| crystal | symmetry | theory | result |
|---|---|---|---|
| CdZn₄SeTe₄ | #160 | HISS | conventional cell volume (hexagonal axes) 854.5 Å³; number of atoms in the cell 30 |
| TiMoNiSi₃ | #38 | DFT (PBEsol) | volume of the unit cell (Z = 2) 160.8 Å³ |
| NiAs-type TiTe | #194 | SevenNet-0 (machine-learned potential) | unit-cell volume 86.12 Å³; number of atoms in the cell 4 |
| Ti2Cr3Pt3 | Pmmm | r2SCAN meta-GGA | volume of the unit cell (Z = 1) 118.6 Å³ |
| B2 PdCu | - | r2SCAN meta-GGA | unit cell volume (Z = 1) 26.46 Å³; volume per atom 13.23 Å³ |
| InGaO3 | Cmc21 | rev-vdW-DF2 | cell volume 254.0 Å³; number of formula units Z 4 |
| Sn4S3Te | Amm2 | DFT-LDA | unit cell volume (16 atoms) 396.4 Å³ |
| Pd₅Ag₂Au₄ | #2 | r2SCAN meta-GGA | volume of the conventional unit cell (Z = 1) 178.4 Å³; volume per atom 16.22 Å³ |